DFT results

At the MS2 level, trigonal ordered Ba0.5Sr0.5IrO3 (P3m1) (remark: doubtful: it includes the strain energy of another functional's geometry) shows a ΔEf of -1.71 eV per atom.
At the DFT-r2SCAN level, tetragonal Li2SnF6 (P42/mnm) shows a C11 of 85.0 GPa, a C12 of 50.2 GPa, a C13 of 29.9 GPa, a C33 of 104 GPa, a C44 of 29.7 GPa and a C66 of 49.9 GPa.
According to r²SCAN+rVV10, tetragonal Ba8Bi5Sb (I-4) has a C11 of 56.9 GPa, a C12 of 14.6 GPa, a C13 of 14.6 GPa, a C33 of 55.6 GPa, a C44 of 10.4 GPa and a C66 of 11.7 GPa.
At the DFT-HSE06 level, Na3Y3MnS8 (R-3m) shows a theoretical band gap of 1.30 eV.